Q: What does r2SCAN give for LaAu2Al4 (Pnma)?
A: The energy above hull (E_hull) is 53 meV atom⁻¹, the cohesive energy of the solid is 4.23 eV/atom, the electronic DOS g(EF) is 0.24 per eV per atom, the unrenormalized Sommerfeld coefficient γ0 is 3.99 mJ/(mol K²), the ρ_calc is 7.98 g/cc and the formation energy E_f calculated with spin–orbit coupling (SOC) is -0.667 eV/atom.